{"formula": "α-terbium(III) sulfide", "xc": "r2SCAN", "electron effective mass along b [m_e]": 0.36, "electron effective mass along c [m_e]": 0.39, "me* along a [m_e]": 0.42}
{"formula": "BiSnAu2", "sg": "Pmma, #51", "xc": "r2SCAN", "density ρ [g/cm3]": 12.22, "mean nearest-neighbour (NN) spacing [Å]": 2.872}
{"formula": "SbSe2", "sg": "R-3m, #166", "case": "two-dimensional crystal, thickness of 2 layers", "xc": "rVV10", "energy of cleavage [J/m^2]": 0.46}
{"formula": "YNi2Zn3", "sg": "P6/mmm", "case": "Hf substituting for Y, 1 in 6", "xc": "PBEsol", "DOS near EF (about ±0.4 eV) [states/eV per atom]": 0.596}
{"formula": "AuRbCsH3", "sg": "P63/mmc, #194", "xc": "r2SCAN", "magnitude of the Rb quadrupole coupling constant [MHz]": 4.21, "highest nuclear quadrupole resonance frequency of rubidium [MHz]": 2.10, "electric field gradient Vzz at H [×10²¹ V/m²]": 0.90, "EFG asymmetry parameter η at the H site": 0.17, "magnitude of the H quadrupole coupling constant [MHz]": 0.062, "highest nuclear quadrupole resonance frequency of hydrogen [MHz]": 0.049}
{"formula": "pyrite-type GeN2", "sg": "Pa-3", "xc": "r2SCAN", "Fröhlich α (electrons)": 0.773, "electron-polaron binding energy Eb [meV]": 64, "conduction-band polaron mass [m_e]": 0.61, "Fröhlich coupling constant α for holes": 0.926, "hole polaron binding energy [meV]": 77, "effective mass of the hole polaron [m_e]": 0.71}
{"formula": "AlGa3Cu4La2", "sg": "P-4m2, #115", "xc": "r2SCAN", "plasma frequency ωp [eV]": 4.73, "Fermi velocity vF (rms) [×10⁵ m/s]": 5.18, "electrical resistivity times electron MFP [×10⁻¹⁶ Ω m²]": 12.4, "lowest free-carrier plasma energy [eV]": 3.99, "plasma frequency along the direction where it is highest [eV]": 5.06, "resistivity scaling figure of merit ρλ for the best axis [×10⁻¹⁶ Ω m²]": 10.7}
{"formula": "Cu2OCl2", "sg": "Fddd, #70", "xc": "r2SCAN", "mh* along c [m_e]": 3.7, "mh* along b [m_e]": 4.8, "hole effective mass along the a axis [m_e]": 11}
{"formula": "Hf8Sb2As", "sg": "C2/m, #12", "xc": "r2SCAN", "Hf 5d orbital occupancy per atom": 3.1, "DOS-weighted average of E − EF over occupied Hf 5d states [eV]": -1.76, "Sb 5s orbital occupancy per atom": 1.4, "DOS-weighted average of E − EF over occupied Sb 5s states [eV]": -10.46, "Sb 5p orbital occupancy per atom": 3.6, "DOS-weighted average of E − EF over occupied Sb 5p states [eV]": -3.79}
{"formula": "rutile-type cobalt fluoride", "xc": "r²SCAN+D4", "theoretical band gap [eV]": 1.74}
{"formula": "Rh3Mn3Si2B", "sg": "P-62m, #189", "case": "(11-21) surface plane", "xc": "r2SCAN", "surface energy γ [J/m^2]": 1.82}
{"formula": "Co6MoV", "sg": "P4/mmm, #123", "xc": "r2SCAN", "imaginary part of the dielectric constant due to interband transitions at 0.5 eV": 29, "imaginary part of the dielectric constant due to interband transitions at 0.75 eV": 46, "imaginary part of the dielectric constant due to interband transitions at 1 eV": 70, "imaginary part of the dielectric constant due to interband transitions at 1.25 eV": 72, "imaginary part of the dielectric constant due to interband transitions at 1.5 eV": 70, "imaginary part of the dielectric constant due to interband transitions at 2 eV": 51}